Calculated properties

| Crystal | Space group | System | Theory | Remark | Result |
|---|---|---|---|---|---|
| Pb2Cu(PO4)2 | C2/m | - | DFT-r2SCAN | - | energy offset ΔE to the next same-spin valence band 0.27 eV |
| MnPdTe2 (manganese palladium telluride) | R3m | - | DFT (LDA) | doubtful: it includes the strain energy of another functional's geometry | formation energy per atom 0.0 eV per atom |
| Y4Mo4O11 (yttrium molybdenum oxide) | Pbam | (010) surface | r2SCAN+rVV10 | - | E_vac − EF 2.3 eV |
| intermetallic Zr3MoAl8 | R3m | - | DFT-r2SCAN | - | modulus of rigidity 95.7 GPa; elastic modulus 231 GPa; Poisson ratio 0.21; crystallographic density Dx 4.82 g/cm3; bulk modulus (K) 131 GPa; universal anisotropy factor AU 0.01 |
| Ni4La2GeP3 | P-4m2 | - | DFT-r2SCAN | - | intraband plasma frequency Ωp 3.7 eV; vF,rms 0.39 ×10⁶ m/s; N_↑(EF) + N_↓(EF) 0.55 per eV per atom; EPC constant λ 0.61; transport e-ph coupling strength (λtr) 0.69; λtr-weighted median phonon energy 12 meV |
| Sc4GaS3 (scandium gallium sulfide) | I4/mmm | - | DFT-r2SCAN | - | L* 71; color coordinate a* 1; CIELAB b* 6; C* 6 |
| Tl2KBrF2 | P2_1/m | - | r2SCAN+rVV10 | - | 3p-projected electron count per K site in the occupied bands 6.0; centroid of the occupied K 3p PDOS (E_VBM = 0) -11.75 eV; 6s-projected electron count per Tl site in the occupied bands 1.7; centroid of the occupied Tl 6s PDOS (E_VBM = 0) -3.35 eV; 6p-projected electron count per Tl site in the occupied bands 0.7; centroid of the occupied Tl 6p PDOS (E_VBM = 0) -2.65 eV |
| Ba4TeI4 | C2/m | - | r2SCAN+rVV10 | - | absorption cross section per unit volume of a small sphere in water from 400 to 700 nm 4.1 μm²/μm³; absorption cross section per unit volume of a small sphere in water from 700 to 1350 nm 30 μm²/μm³ |
| Ta2V2C3 (tantalum vanadium carbide) | C2/m | - | DFT-r2SCAN | - | stiffness matrix element C44 155 GPa; stiffness matrix element C55 88.5 GPa; stiffness matrix element C66 229 GPa; stiffness matrix element C15 39.5 GPa; stiffness matrix element C25 -21.2 GPa; stiffness matrix element C35 3.3 GPa |
| delafossite CuCoO2 | R-3m | - | r2SCAN+U | - | electron effective mass m* 0.85 m_0 |
| BaAg2SnS4 (barium silver tin sulfide) | I222 | - | DFT-r2SCAN | - | maximum polar-mode LO frequency ωLO 368 cm-1 |
| magnesium selenide | R3m | +1.6% uniaxial deformation along [1-100], cell otherwise fixed | DFT-PBEsol | - | lowest optical-branch frequency at the BZ center (negative for an imaginary mode) 48.59 cm-1 |
| intermetallic MnAu6Zn | P4/mbm | - | DFT-r2SCAN | - | theoretical band gap Eg 0.0 eV |
| ScHf3Sn2C2 (scandium hafnium tin carbide) | P3m1 | - | DFT-r2SCAN | - | Vzz(Sc) 1.46 ×10²¹ V/m²; quadrupole asymmetry parameter for scandium 0.00; modulus of the scandium nuclear quadrupole coupling e²Qq/h 7.74 MHz; max. NQR freq. (Sc) 1.66 MHz |
| LaTeI | P4/nmm | - | DFT-HSE06 | - | mean atomic volume 34 Å³ per atom |
| RbVF4·2H2O (10-1) surface | C2/c | top layer H, then FHO | r2SCAN+U | - | E_surf 0.2 J m⁻² |
| Ni2SiO4 | Fd-3m | - | optB86b-vdW | - | theoretical maximum gap around the Fermi energy 0.844 eV; theoretical E_LUMO − E_HOMO 0.844 eV |
| WMo3Se2S6 | P-6m2 | - | r2SCAN+rVV10 and r2SCAN | - | effective LO phonon energy ħω_LO 40 meV |
| Ga2SeS | - | neutral S-on-Ga antisite (next to 1 Ga, 2 S and 1 Se) in a sheet, 32-atom cell | r2SCAN+D3(BJ)-ATM | doubtful | ionisation energy 5.9 eV |
| Tl2AlCl9 | C2221 | - | DFT-r2SCAN | - | net magnetization 0.0 μ_B/atom |
| brownmillerite-type GaMnSr2O5 | - | - | r2SCAN+U | - | stiffness matrix element C44 67.3 GPa; stiffness matrix element C55 66.6 GPa; stiffness matrix element C66 71.2 GPa |
| P63/mmc Ti(0001) on P-31m CaSb2O6(10-12), fit 3 | - | - | r2SCAN+rVV10 with HSE06 band edges | this method failed a lab check: a barrier's change between two metals on one substrate | n-type SBH 0.720 eV; p-type SBH 4.08 eV |
| Y2Ti3O9 (yttrium titanium oxide) | Pnma | - | DFT-r2SCAN | has imaginary modes | softest phonon mode frequency (negative if unstable) -109 cm-1; maximum phonon wavenumber 862 cm-1; frequency of the uppermost LO branch as q → 0 862 cm-1 |
| intermetallic YMg5Pt6 | P2/m | - | DFT-r2SCAN | - | bulk modulus K 131 GPa |